At the a learned potential, quasi-harmonic to first order, on a structure that the potential relaxed and DFT didn't level, AuBeSc (Pnma, #62) shows a coefficient of linear thermal expansion parallel to c at room temperature (machine learning force field) of 15.2 10⁻⁶/K. At the PBE+D3(BJ) level, a two-dimensional structure of CuO2Sn (P4mm, #99) (3-layer-thick film) shows a cleavage energy Ecl of 0.39 J/m². At the r²SCAN level, B6ScTaV (P6mm, #183) shows a compression modulus of 262 GPa. At the r2SCAN+rVV10 level, half-Heusler AuScSn (F-43m, #216) shows a shear modulus of 53 GPa and a Young's modulus (Y) of 135 GPa.